First-principles data

ErCu4Cd in #216 | r²SCAN | bulk modulus: 118 GPa
HfRh6Al5 in #65 | GGA-PBEsol | volume: 14 Å³ per atom
Al3O3N in #166, N-on-O antisite defect | r2SCAN with HSE06 band edges | zero phonon line (electron capture at charge 0): 4.09 eV | mean phonon energy (electron capture at charge 0): 80 meV | emission peak if radiative (electron capture at charge 0): 3.11 eV
Y2Ni3ZnSn4 in #115 | r²SCAN | interband ε2 (0.5 eV): 46 | interband ε2 (0.75 eV): 29 | interband ε2 (1 eV): 18 | interband ε2 (1.25 eV): 14 | interband ε2 (1.5 eV): 13 | interband ε2 (2 eV): 16
barentsite (Na7Al(CO3)2(HCO3)2F4) | r²SCAN | electrons per atom (filled shells, O 2p): 4.8 | band centre from the valence band top (filled shells, O 2p): -3.08 eV | electrons per atom (filled shells, F 2p): 5.7 | band centre from the valence band top (filled shells, F 2p): -3.58 eV
C9H13Cl3N2O in P-1 | r2SCAN+rVV10 | energy above hull: 263 meV/atom | cohesive energy: 4.38 eV/atom | density: 1.47 g/cm³
Mg2Co3Sn in #194 | r²SCAN | formation energy: 0.0 eV per atom
Mo2Rh5Pt5 in #12 | r²SCAN | colour CIELAB (L*): 89 | colour CIELAB (a*): 0.00 | colour CIELAB (b*): 1 | colour CIELAB (C*): 1
MnAu6Al2 in #12 | r²SCAN | density: 14.4 g/cm³
tantalum(IV) selenide (TaSe2) in #186 | r2SCAN+rVV10 | electrons per atom (filled shells, Ta 5d): 3.9 | electrons per atom (filled shells, Se 4p): 4.3 | band centre from the Fermi level (filled shells, Se 4p): -3.82 eV
MgMo2O4 in #8 | HSE | theoretical band gap: 1.5 eV
BaLaRh2In4 in Amm2 | r²SCAN | interband ε2 (0.5 eV): 36 | interband ε2 (0.75 eV): 30 | interband ε2 (1 eV): 26 | interband ε2 (1.25 eV): 22 | interband ε2 (1.5 eV): 18 | interband ε2 (2 eV): 19
PbNi2InO6 in R3 | r²SCAN | bulk modulus: 167 GPa
CsReBrCl3 in Ama2 | r2SCAN+rVV10 | elastic constant (C44): 7.9 GPa | elastic constant (C55): 6.3 GPa | elastic constant (C66): 9.3 GPa
Zr5TaSb2 in I4/mcm | r²SCAN | interband ε2 (3 eV): 15 | interband ε2 (5 eV): 11
Mg4Rh3Pt in #139 | r²SCAN | states at the Fermi level per eV per atom of its element (Rh 4d): 0.60 | states at the Fermi level per eV per atom of its element (Pt 5d): 0.23
Bi3Te2S in #164, T/K = 300 | r2SCAN+rVV10 | cubic forces at classical thermal displacements percent of harmonic: 21 | four phonon percent of heat carrying phonons scattering: 14 | tunnelling percent of conductivity: 11
SrCuTaS4 in #11 | r2SCAN+rVV10 | elastic constant (C11): 104 GPa | elastic constant (C12): 17.1 GPa | elastic constant (C13): 30.4 GPa | elastic constant (C22): 14.8 GPa | elastic constant (C23): 17.7 GPa | elastic constant (C33): 68.9 GPa
La4SiO8 in #62 | r²SCAN | field gradient Vzz (Si): 1.09 ×10²¹ V/m² | field gradient's asymmetry (Si): 0.17
SrAu3Sn3 in #59 | r²SCAN | interband ε2 (0.5 eV): 83 | interband ε2 (0.75 eV): 57 | interband ε2 (1 eV): 48 | interband ε2 (1.25 eV): 40 | interband ε2 (1.5 eV): 36 | interband ε2 (2 eV): 24
TaC(100) (Fm-3m) deposited on BaH2(011) (Pnma) | r2SCAN+rVV10 | shortest distance across: 1.87 Å | interface dipole: 1.47 eV
C4H2N4S4 in #15, at 3 gigapascals | vdW-DF3-opt1 | theoretical smallest direct gap: 3.022 eV
Ca2CrO4 in I4/mmm, +4.5% shear strain between [110] and [001] | GGA-PBEsol | density of states within about 0.2 eV of the Fermi level: 0.324 states/eV per atom | spin polarisation near the Fermi level: 85.36 % | largest spin moment on one atom: 1.616 μB | energy relative to the unstrained cell: 6.260 meV/atom | shear stress: 3.899 GPa
SrWF5 in #15 | r2SCAN+U | isochoric specific heat at 298 K: 0.416 J/(g K)
CaZn2F6(11-20) slab in #162, terminated by 2 F, with F beneath, from the bulk band edges | HSE | surface ionization energy: 10.0 eV
YIn(BO3)2(0001) slab in #148, terminated by half a plane of In, with BO3 beneath, from the bulk band edges | HSE | surface ionization energy: 7.4 eV
SnOF2 in #29 | r2SCAN+rVV10 (remark: elastically unstable) | density: 5.73 g/cm³ [experiment: SnOF2 (cubic): density = 4.77 g/cm³]
MoW3Co8 in #115 | r²SCAN | volume: 12 Å³ per atom
amorphous AlBO3 in contact with InGaAs2 | r2SCAN with hybrid band edges (remark: a learned potential made the glass; this method failed its lab check) | electron barrier: 4.162 eV | hole barrier: 3.797 eV
SrCaPd in #14 | r²SCAN | formation energy: -0.5 eV per atom
cobalt monoboride (CoB) in #194 | GGA-PBEsol | lowest optical phonon at the zone centre (negative if imaginary): 280.7 cm⁻¹
K2MgH4 in #139, Ba-for-K substitution, in equilibrium with the competing phases the host would decompose into | r2SCAN with HSE06 band edges | formation energy with Fermi level at valence band top (charge +1): -2.74 eV | formation energy with Fermi level at valence band top (charge 0): 1.32 eV | formation energy with Fermi level at valence band top (charge -1): 5.91 eV | formation energy with Fermi level at valence band top (charge -2): 11.24 eV